[r2SCAN with spin–orbit coupling] Cu₂HgSiSeS₃ (Cm) (remark: The undoped crystal's own electrons and holes change the coefficient by 10 μV/K or more up to 10¹⁸ per cm³ at 600 K and up to 10¹⁹ at 900 K, and the second set's often at heavier doping and lower temperature too. Those values, of which some even have their sign reversed, hang on the gap, and on giving electrons and holes the same relaxation time. r2SCAN usually makes a gap too narrow. HSE06 gives these bands a gap of 1.39 eV): Seebeck coefficient at zero doping and 300 K with 1/τ(E) ∝ DOS(E) = -964 μV K⁻¹, Seebeck coefficient at zero doping and 600 K with 1/τ(E) ∝ DOS(E) = -461 μV K⁻¹, Seebeck coefficient at zero doping and 900 K with 1/τ(E) ∝ DOS(E) = -288 μV K⁻¹
[r2SCAN+rVV10 with HSE06 band edges] C18H12Lu2O14 (P-1), F on O's site, site 2i at 0.36 0.55 0.33, in equilibrium with the phases into which the crystal would decompose: defect formation energy of the +1 charge state for E_F at the valence band edge = -1.16 eV
[r2SCAN meta-GGA] LiCuO (I4/mmm): m_e* (DOS) = 0.98 m_e, effective density of states at the conduction band edge at 300 K = 2.4e+19 cm⁻³, energy separation between the two lowest conduction bands = 1.20 eV, effective mass of holes = 3.3 m_e, effective hole mass for density of states calculations = 3.0 m_e, 300 K effective density of valence-band states N_V = 1.3e+20 cm⁻³
[r2SCAN meta-GGA] AlGeO₃ (P3̄1m): rms thermal displacement of Al atoms parallel to c at 298 K = 0.072 angstrom, root-mean-square displacement of aluminum perpendicular to the c axis at 298 K = 0.056 angstrom, rms thermal displacement of Ge atoms parallel to c at 298 K = 0.055 angstrom, root-mean-square displacement of germanium perpendicular to the c axis at 298 K = 0.057 angstrom, rms thermal displacement of O atoms parallel to c at 298 K = 0.078 angstrom, root-mean-square displacement of oxygen perpendicular to the c axis at 298 K = 0.064 angstrom